{"formula": "monoclinic Cu2Te3", "sg": "C2/m, no. 12", "xc": "vdW-DF-cx", "density ρ [g/cm^3]": 7.51, "ΔE vs. competing phases [meV atom⁻¹]": 31, "electronic density of states at the Fermi level N(EF) [per eV per atom]": 0.42}
{"formula": "triclinic Tl2Cu3(SeO3)6", "sg": "P-1, no. 2", "xc": "r2SCAN", "highest spin moment in any atom-centred sphere [Bohr magnetons]": 0.67}